Simulation summary

According to DFT-HSE06, SrTa2V2O11 (strontium tantalum vanadium oxide) in Cm has a calculated least direct gap of 4.22 eV, a calculated band gap with spin-orbit coupling of 4.15 eV and a calculated least direct gap with spin-orbit coupling of 4.15 eV.